First-principles data

MgHg$_{3}$S$_{4}$ (P$\bar{4}$3m) / r2SCAN+rVV10 / electrons' distance to the next band at their edge 2.56 eV / holes' least distance to the next band, among the states near their edge 0.00 eV / hole mass in the lightest direction 0.93 mₑ / hole mass in the heaviest direction 0.93 mₑ / distance from the holes' edge to the other spin's 0.00 eV / holes' distance to the next band at their edge 0.00 eV
antifluorite dilithium oxide, $\mathrm{Zn_{Li}}$ defect / DD-RSH-CAM / transition level above valence band (+1/0) 7.53 eV / transition level below conduction band (+1/0) 1.59 eV / transition level above valence band (0/-1) 7.79 eV / transition level below conduction band (0/-1) 1.33 eV / transition level above valence band (-1/-2) 8.64 eV / transition level below conduction band (-1/-2) 0.48 eV
magnesium gallium sulfide (MgGa$_{2}$S$_{4}$) (I$\bar{4}$) / DFT (r2SCAN) / electronic permittivity 4.83 / ionic permittivity 2.91 / refractive index 2.20 / birefringence 0.054 / reflectance below the gap 0.140 / electronic polarisability 20.8 Å³ per formula unit
NaBeSb (P6$_{3}$/mmc), p-type transport / r2SCAN + SOC (remark: The undoped crystal's own electrons and holes change the coefficient by 10 μV/K or more up to 10¹⁸ per cm³ at 900 K, and the second set's often at heavier doping and lower temperature too. Those values hang on the gap, and on giving electrons and holes the same relaxation time. r2SCAN usually makes a gap too narrow. HSE06 gives these bands a gap of 1.27 eV) / highest power factor over relaxation time (with a coefficient of at least 100 microvolt per K, 900 K) 32 ×10¹⁰ W/(m K² s)
Ba$_{3}$Mg$_{2}$Cu$_{2}$P$_{4}$ (P$\bar{3}$m1), for T = 300 K / DFT (r2SCAN) / lattice thermal conductivity (a) 2.8 W/(m K) / lattice thermal conductivity (b) 2.8 W/(m K) / lattice thermal conductivity (c) 2.2 W/(m K)
Hf$_{3}$O (R$\bar{3}$c) / Meep, on r2SCAN / wire-grid extinction ratio at 248 nm 23.8 dB / wire-grid transmittance at 248 nm 44 %
CrFeCoRu (Pmm2), 2 + 2 superlattice / DFT (r2SCAN) (remark: doubtful) / density of states within about 0.4 eV of the Fermi level 0.844 states/eV per atom / spin polarisation near the Fermi level -40.69 % / largest spin moment on one atom 3.025 μB
YSc$_{2}$Al$_{9}$ (P6$_{3}$/mmc) / phonons alone in r2SCAN, at 300 K / mean free path of electrons at 300 K in r2SCAN, with any correction for spin-orbit coupling 11.0 nm / phonon-limited resistivity at 300 K 19.29 μΩ cm
BaP$_{8}$ (P$\bar{1}$) / DFT (r2SCAN) / mean Bader charge (Ba) 1.44 e / mean Bader charge (P) -0.18 e
Pd$_{12}$AuBi$_{3}$ (P4/mmm) / DFT (r2SCAN) / bulk modulus 147 GPa
amorphous SiAlScYO$_{x}$N$_{y}$ (Si:Al:Sc:Y = 43:23:23:11, O:N = 74:26) / a learned potential / density 3.291 g/cm³ / number density 80.594 atoms/nm³ / mean coordination of the cations 4.747
cubic LaAlO$_{3}$(110) on a rhombohedral BiFeO$_{3}$(11$\bar{2}$0) substrate / r2SCAN+rVV10 / work of separation 3.01 J/m² / shortest distance across 1.87 Å / interface dipole -0.675 eV